First-principles data

Compound & Space group & Theory & Result \\
\hline
Mg3HgTe4 & P-43m & mBEEF & unit cell volume (8 atoms) 271.7 Å³ \\
Sb$_{2}$AsS$_{2}$ & #12 & HSE06+D3 & unit cell volume (20 atoms) 481.0 Å³ \\
L12 ScPt$_{3}$ & - & LDA & unit cell volume 60.25 Å³; number of atoms in the cell 4 \\
Pt$_{2}$AgZn & #47 & PET-OMAD-S (machine-learned potential) & unit cell volume 59.52 Å³; number of atoms in the cell 4; volume per atom 14.88 Å³ \\
K$_{6}$Ti$_{2}$S$_{9}$ & #1 & r2SCAN+rVV10 & unit cell volume (Z = 1) 457.5 Å³ \\
Pd2InAl & P4/mmm & mBEEF & unit cell volume (4 atoms) 62.60 Å³ \\
CsTa4Te8 & P-6m2 & r2SCAN+rVV10 & unit cell volume (13 atoms) 467.4 Å³ \\
MgLi2SiS4 & I-42m & PBEsol & unit cell volume 315.4 Å³; number of formula units Z 2 \\
Y$_{2}$SbO$_{2}$ & #139 & OFR2 & unit cell volume 191.1 Å³; number of formula units Z 2; volume per atom 19.11 Å³ \\
ThSi2-type YSi$_{2}$ & #141 & r2SCAN+rVV10 & unit cell volume (Z = 4) 228.2 Å³; volume per atom 19.02 Å³ \\
trippkeite (CuAs$_{2}$O$_{4}$) & - & HSE06+D3 & unit cell volume (Z = 4) 402.9 Å³ \\
LiNdGeO$_{4}$ & #60 & HSE06 & unit cell volume 328.7 Å³; number of formula units Z 4 \\